First-principles data

Compound; Space group; System; Functional; Remark; Result
intermetallic Zn2Al; I4/mmm; -; r2SCAN meta-GGA; metallic, and in good metals electrons carry most of the heat; "ratio of bulk to shear moduli (K/G) 3.87; longitudinal sound velocity vL 4.53 km/s; transverse acoustic velocity 1.99 km/s; average sound velocity 2.24 km/s; T_Debye 271 K; κ_min 0.78 W m-1 K-1"
strontium aluminum germanide Sr3Al2Ge2; Immm; -; r2SCAN meta-GGA; -; "Sr 4d PDOS at EF (states/eV/Sr atom) 0.35; Al 3p PDOS at EF (states/eV/Al atom) 0.20; Ge 4s PDOS at EF (states/eV/Ge atom) 0.002; Ge 4p PDOS at EF (states/eV/Ge atom) 0.13"
C7H7LiO4; P21/c; vacant O site, Wyckoff position 4e at (0.24, 0.05, 0.25), chemical potentials fixed by the host's decomposition products; r2SCAN+rVV10 with HSE06 band edges; -; ΔEf(q = 0) with the Fermi energy at the VBM -0.04 eV
intermetallic LiCuAl4(116) slab; I4/mmm; -; r2SCAN meta-GGA; -; surface energy σ 0.83 J/m²